Calculated properties

We ran HSE06 + spin-orbit coupling on holes in Ba2HfS4 in I4/mmm and found that its 600 K Seebeck coefficient when doped to 1e+18 carriers per cubic centimeter is 724 μV/K, its 600 K Seebeck coefficient when doped to 1e+19 carriers per cubic centimeter is 526 μV/K, its 600 K Seebeck coefficient when doped to 1e+20 carriers per cubic centimeter is 332 μV/K and its 600 K Seebeck coefficient when doped to 1e+21 carriers per cubic centimeter is 161 μV/K.
When holes in xenotime yttrium orthophosphate is calculated with r²SCAN + spin-orbit coupling, the 600 K Seebeck coefficient when doped to 1e+18 carriers per cubic centimeter is 801 μV/K, the 600 K Seebeck coefficient when doped to 1e+19 carriers per cubic centimeter is 603 μV/K, the 600 K Seebeck coefficient when doped to 1e+20 carriers per cubic centimeter is 407 μV/K and the 600 K Seebeck coefficient when doped to 1e+21 carriers per cubic centimeter is 228 μV/K.
When holes in KLi2BO3 in Pnma is calculated with HSE06 + spin-orbit coupling (remark: The holes are so heavy that they may hop rather than move in bands, which the calculation assumes), the 600 K Seebeck coefficient when doped to 1e+18 carriers per cubic centimeter is 818 μV/K, the 600 K Seebeck coefficient when doped to 1e+19 carriers per cubic centimeter is 619 μV/K, the 600 K Seebeck coefficient when doped to 1e+20 carriers per cubic centimeter is 421 μV/K and the 600 K Seebeck coefficient when doped to 1e+21 carriers per cubic centimeter is 219 μV/K.
When holes in C6H8AgIN2 in P-1 is calculated with HSE06 + spin-orbit coupling, the 600 K Seebeck coefficient when doped to 1e+18 carriers per cubic centimeter is 654 μV/K, the 600 K Seebeck coefficient when doped to 1e+19 carriers per cubic centimeter is 456 μV/K, the 600 K Seebeck coefficient when doped to 1e+20 carriers per cubic centimeter is 254 μV/K and the 600 K Seebeck coefficient when doped to 1e+21 carriers per cubic centimeter is 34 μV/K.